compound & symmetry & case & functional & remark & result \\
\hline
Hf-Pd-Sn compound HfPd6Sn & No. 123 & - & r²SCAN & - & plasma frequency ω_p 3.24 eV; rms Fermi velocity ⟨v_F²⟩^(1/2) 5.83 ×10⁵ m/s; ρ_0λ product 28.3 ×10⁻¹⁶ Ω m²; lowest plasma frequency ω_p 3.03 eV; highest plasma frequency ω_p in any direction 3.34 eV; resistivity × MFP along the best axis 26.5 ×10⁻¹⁶ Ω m² \\
V-W-Sn compound VWSn2 & No. 164 & - & r²SCAN & - & formation energy from the elements 0.0 eV per atom \\
Sr3Pt4In2 & C2/m & - & r²SCAN & - & DOS at E_F 0.46 per eV per atom \\
La8P3OS4 & R-3m & - & r²SCAN+rVV10 & - & imaginary part of the interband dielectric function at 3 eV 4.9; imaginary part of the interband dielectric function at 5 eV 6.3 \\
CuHg2BS4 & I-4 & S on Hg's site, site 2c at 0 0.5 0.25, in the growth that favours it most & r²SCAN with HSE06 band edges & further charges may be stable & energy of formation for net charge 0 with the electron chemical potential at the VBM 1.44 eV \\
zinc-blende SiGe & F-43m & P on Si's site next to a vacancy of Si, an ordered alloy & r²SCAN & P_Si–v_Si(-2) can rearrange into a lower defect; P_Si–v_Si can rearrange into a lower defect; P_Si(+1) can rearrange into a lower defect & binding energy (energy released on pairing) for P_Si^1+ + V_Si^3- ⇌ (P_Si-V_Si)^2- 0.98 eV \\
Ag2 Ge1 Hg1 S3 Se1 & No. 8 & S-site vacancy (V_S), site 4b at 0.37 0.28 0.25, in the growth that favours it most & r²SCAN with HSE06 band edges & further charges may be stable & energy of formation for net charge +2 with the electron chemical potential at the VBM 0.13 eV; energy of formation for net charge +1 with the electron chemical potential at the VBM 1.00 eV; energy of formation for net charge 0 with the electron chemical potential at the VBM 1.16 eV \\
Cs-K-Ag-Bi compound CsK2Ag3Bi2 & No. 166 & - & r²SCAN+rVV10 & - & u_rms,∥c(Bi, 298 K) 0.119 Å; square root of the mean-square displacement (MSD) of Bi along an axis normal to c at 298 K 0.139 Å \\
Ag1 Ge1 In1 Te4 & No. 82 & In-site Cr (Cr_In), in the growth that favours it most & r²SCAN+rVV10 with HSE06 band edges & - & energy of formation for net charge +2 with the electron chemical potential at the VBM 1.43 eV; energy of formation for net charge +1 with the electron chemical potential at the VBM 1.02 eV; energy of formation for net charge 0 with the electron chemical potential at the VBM 1.20 eV; energy of formation for net charge -1 with the electron chemical potential at the VBM 1.90 eV; energy of formation for net charge -2 with the electron chemical potential at the VBM 3.16 eV \\
arsenic-tellurium-selenium glass (30 at.% As, 59 at.% Te and 11 at.% Se) & - & - & r²SCAN+rVV10 & a learned potential made the glass; this method failed its lab check; its conductivities tend to be low & κ_AF at room temperature 0.130 W/(m K); thermal diffusivity α at room temperature 0.107 mm²/s \\
Al(001) on TaN-ended TaN(10−11) (tungsten carbide structure) & - & - & r²SCAN+rVV10 & this method failed its lab check & interface separation energy 3.22 J m⁻²; work of adhesion (capped at twice the metal surface energy) 2.39 J m⁻²; equilibrium wetting angle θ_eq 0 degrees \\
Cd3 Hg2 S2 Te8 Zn5 & No. 1 & - & PET-OMat-S+D3(BJ) (machine-learned potential) & - & Voigt–Reuss–Hill shear modulus 18.20 GPa; Young's modulus (Voigt–Reuss–Hill average) 48.35 GPa; highest phonon frequency at q = 0 for the cell used in the calculation 289.4 cm⁻¹; mixing energy relative to HgZn4STe4 and HgCd4STe4 in the I-4 structure 2.324 meV per atom; Poisson's ratio (Voigt–Reuss–Hill average) 0.328; longitudinal wave velocity of the polycrystalline aggregate 3.412 km s⁻¹ \\
Y-Pt-Ga compound Y2PtGa8 & No. 123 & - & r²SCAN & - & wavelength of the dip in reflectivity 610 nm; R at the reflectance dip 61 % \\
KYbO2 (potassium ytterbium oxide) & No. 194 & - & r²SCAN & - & potassium 3p occupation number per atom 5.9; mean energy of the filled potassium 3p states measured from the valence band edge -13.36 eV; ytterbium 5d occupation number per atom 1.2; mean energy of the filled ytterbium 5d states measured from the valence band edge -2.86 eV; ytterbium 4f occupation number per atom 13.1; mean energy of the filled ytterbium 4f states measured from the valence band edge -1.51 eV \\
AgF2H & R-3m & at 4 GPa & PBEsol & - & crystal density 5.567 g/cm3; mean nearest-neighbor separation 1.453 Å; shortest F–neighbor distance in the first coordination shell 1.136 Å; longest center-to-vertex distance in the F coordination polyhedron 1.136 Å; (V − V_0)/V_0 -20.74 % \\
ZrTi2Ga4 & I4/mmm & - & r²SCAN & - & u_rms,∥c(Zr, 298 K) 0.091 Å; square root of the mean-square displacement (MSD) of Zr along an axis normal to c at 298 K 0.071 Å; u_rms,∥c(Ti, 298 K) 0.064 Å; square root of the mean-square displacement (MSD) of Ti along an axis normal to c at 298 K 0.072 Å; u_rms,∥c(Ga, 298 K) 0.103 Å; square root of the mean-square displacement (MSD) of Ga along an axis normal to c at 298 K 0.071 Å \\
Ca3PdAl3Ge2 (calcium palladium aluminum germanide) & No. 189 & - & PBEsol & without LO-TO splitting & highest optical phonon frequency at Γ 313 cm⁻¹ \\
Si-Al-P-O glass (cation ratio Si:Al:P = 50:25:25) & - & - & r²SCAN+rVV10 & a learned potential made the glass & isochoric specific heat capacity from harmonic phonons at 100 K 0.264 kJ/(kg K); isochoric specific heat capacity from harmonic phonons at 150 K 0.415 kJ/(kg K); isochoric specific heat capacity from harmonic phonons at 200 K 0.543 kJ/(kg K); isochoric specific heat capacity from harmonic phonons at 250 K 0.650 kJ/(kg K); isochoric specific heat capacity from harmonic phonons at room temperature 0.740 kJ/(kg K); isochoric specific heat capacity from harmonic phonons at 400 K 0.877 kJ/(kg K) \\
δ-tungsten mononitride & - & - & HISS & - & density of states within about 0.2 eV of the Fermi energy 0.419 states/eV per atom; average v_F 8.606 10⁵ m/s \\
CaBiFe2O6 (calcium bismuth iron oxide) & No. 107 & - & r²SCAN+U & - & average partial charge on calcium by Bader partitioning 1.65 e; average partial charge on bismuth by Bader partitioning 1.94 e; average partial charge on iron by Bader partitioning 1.93 e; average partial charge on oxygen by Bader partitioning -1.24 e \\
potassium chromium trifluoride & No. 140 & - & r²SCAN+U & - & ΔE to next VB (same spin) 0.08 eV \\
La2ZnCoO6 & R-3 & - & r²SCAN+U & - & energy above hull (E_hull) 0.0 meV per atom; crystal density 7.13 g/cm3 \\
Ti-Fe-Ni compound Ti3Fe2Ni & No. 123 & - & r²SCAN & - & site-averaged Fe spin moment m_s in atom-centred spheres 1.59 μB \\
Hf-Ti-Zn-In compound HfTiZnIn & No. 99 & - & r²SCAN & - & reflectivity at 450 nm 47 %; reflectivity at 550 nm 49 %; reflectivity at 633 nm 52 %; reflectivity at 650 nm 52 % \\
C18H14N2O2 & No. 2 & - & r²SCAN+rVV10 & - & closest H–N contact distance 1.01 Å; closest C–H contact distance 1.07 Å; shortest C–C distance 1.20 Å; closest C–O contact distance 1.22 Å; closest C–N contact distance 1.36 Å \\
HfV2F8 (hafnium vanadium fluoride) & No. 12 & - & r²SCAN + SOC & - & MAE per unit volume 0.031 MJ/m³; MCA energy 0.014 meV per magnetic atom \\
NaIrF6 & R-3m & - & LDA & - & density of states within about 0.2 eV of the Fermi energy 0.783 states/eV per atom; spin polarization near the Fermi level -98.18 %; largest on-site spin moment 1.136 μB \\
C14H32Gd2O28 & P-1 & - & r²SCAN+rVV10 & - & bandgap pressure coefficient α_P 12.2 meV/GPa; computed dE_g/d ln V -0.40 eV; computed rate of change of the minimum vertical gap with the natural logarithm of volume -0.88 eV; logarithmic derivative of the magnetic moment with respect to volume 0.00; K 32.6 GPa \\
SrP3 & C2/m & at 300 K & r²SCAN & - & phonon thermal conductivity in the a direction inside one 100 nm grain 1.6 W/(m K); phonon thermal conductivity in the b direction inside one 100 nm grain 2.0 W/(m K); intragrain lattice thermal conductivity along c for a grain size of 100 nm 2.0 W/(m K) \\
GeSi7C2 & Imm2 & +1.5% shear strain between [010] and [001] & HSE06 & - & density of states within about 0.2 eV of the Fermi energy 0.043 states/eV per atom; E_strain 1.226 meV per atom; shear stress component 1.671 GPa \\
CePaSi2O8 & I-4m2 & - & r²SCAN & - & average partial charge on cerium by Bader partitioning 2.33 e; average partial charge on protactinium by Bader partitioning 3.06 e; average partial charge on silicon by Bader partitioning 3.31 e; average partial charge on oxygen by Bader partitioning -1.50 e \\
defect stannite ZnIn2Se4 & I-42m & - & r²SCAN+rVV10 & - & m* of holes parallel to the (001) plane 0.64 mₑ; m_h* along c 0.75 mₑ \\